compound	space group	case	method	remark	result
BaO₆W₂	C2/m	-	r²SCAN+U	-	one-dimensional r.m.s. amplitude of vibration of barium atoms at 298 K 0.107 angstrom; one-dimensional r.m.s. amplitude of vibration of tungsten atoms at 298 K 0.083 angstrom; one-dimensional r.m.s. amplitude of vibration of oxygen atoms at 298 K 0.106 angstrom
Cu₄O₃	I4₁/amd	substitutional Cl impurity at the O site (Cl_O) (site 1 of 2), substituted fraction x = 1/12	r²SCAN+D3(BJ)-ATM	-	average DOS within approximately ±0.4 eV of the Fermi level 0.259 states/eV per atom; spin polarisation near the Fermi level -37.59 %; total spin moment per cell 6.872 μB; largest on-site spin moment 0.612 μB
CuGaSeTe	I2₁2₁2₁	substitutional Ni impurity at the Ga site (Ni_Ga)	r²SCAN+rVV10, against HSE06's band edges	-	defect acceptor level above the valence band edge 0.16 eV; trap depth of the deepest defect level, relative to the nearest band edge 0.16 eV
non-crystalline SiBNH (atomic ratio Si:B:N:H = 15:22:31:32, 1.967 g/cm3)	-	-	r²SCAN+rVV10	a learned potential made the glass	harmonic vibrational heat capacity per unit mass at 100 K 0.251 J g⁻¹ K⁻¹; harmonic vibrational heat capacity per unit mass at 150 K 0.427 J g⁻¹ K⁻¹; harmonic vibrational heat capacity per unit mass at 200 K 0.601 J g⁻¹ K⁻¹; harmonic vibrational heat capacity per unit mass at 250 K 0.769 J g⁻¹ K⁻¹; harmonic vibrational heat capacity per unit mass at room temperature 0.926 J g⁻¹ K⁻¹; harmonic vibrational heat capacity per unit mass at 400 K 1.19 J g⁻¹ K⁻¹
AgAlGeSe4	I-4	-	r²SCAN+rVV10	-	κ_L along a at room temperature (BTE, r2SCAN) 2.19 W/(m K); BTE-calculated b-direction phonon thermal conductivity κ_ph at room temperature in r2SCAN 2.19 W/(m K); κ_ph ∥ c (300 K, BTE, r2SCAN) 2.22 W/(m K); Λ_50 at room temperature (phonon BTE, r2SCAN) 56.8 nm; κ_L (avg., isotopically pure, 300 K, r2SCAN-BTE) 2.22 W/(m K); fractional four-phonon contribution to the inverse lifetime of heat-carrying phonons at room temperature from Boltzmann transport theory at the r2SCAN level 14.9 %
Ca₅PuS₆	C2/m	-	HSE	-	calculated band gap 0.0 eV
hexagonal rhodium monoboride	-	-	r²SCAN + SOC	The undoped crystal's own electrons and holes change the coefficient by 10 μV/K or more up to 10²¹ per cm³ at 300 K, up to 10²¹ at 600 K and up to 10²¹ at 900 K, and the second set's often at heavier doping and lower temperature too. Those values hang on the overlap, and on giving electrons and holes the same relaxation time. r2SCAN can close a real gap. HSE06 gives these bands no gap	undoped Seebeck coefficient α at room temperature (scattering rate ∝ DOS) 0 μV/K; undoped Seebeck coefficient α at 600 K (scattering rate ∝ DOS) 1 μV/K; undoped Seebeck coefficient α at 900 K (scattering rate ∝ DOS) 1 μV/K
Se₈Si₂TaY	I4̄m2	-	r²SCAN+D3(BJ)	-	softest optical mode frequency at q = 0 (negative if unstable) -51.02 cm-1
GaNi₄SbZr₂	P3̄m1	121Sb Mössbauer spectroscopy	r²SCAN	-	antimony isomer shift referenced to InSb 3.23 mm/s; eQV_zz(Sb) -3.28 mm/s; electric field gradient (EFG) V_zz at antimony nuclei 7.48 ×10²¹ V/m²; EFG asymmetry parameter η at the Sb site 0.00
Er2Fe2Si2C	C2/m	(20-1) surface, ending in ErSi over Fe	r²SCAN	-	Δz of surface Si (positive away from the slab center) -0.02 angstrom; Δz of surface Er (positive away from the slab center) -0.07 angstrom
CaO₃Pd	Cmcm	-	r²SCAN	-	mean atomic volume 11 Å^3/atom
Ga₂La₃Ni₄	C2/m	(010)-oriented surface, Ga2La3Ni4 termination above Ga2La3Ni4	r²SCAN	-	Δz of surface Ga (positive away from the slab center) -0.03 angstrom
wurtzite zinc monoxide	-	substitutional As impurity at the Zn site (As_Zn), in the growth regime where the defect forms most readily	r²SCAN with HSE06 band edges	further charges may be stable	charge-state +3 formation energy (E_F at the VB maximum) -3.39 eV; charge-state +1 formation energy (E_F at the VB maximum) -0.18 eV
GeMgO₃Sn	Cm	-	GGA-PBEsol	-	conduction-band effective mass 0.54 m₀
B₂Nb₄PtSe	P6̄m2	-	MACE-MPA-0 (machine-learned potential)	-	softest optical mode frequency at q = 0 (negative if unstable) 53.76 cm-1
NdSb (100) grown on Ti₅Al₂C₃ (0001)	-	-	r²SCAN+rVV10	-	work of separation 2.37 J/m^2; shortest distance across the interface 2.76 angstrom; contact potential difference Φ(NdSb) − Φ(Ti₅Al₂C₃) -0.85 eV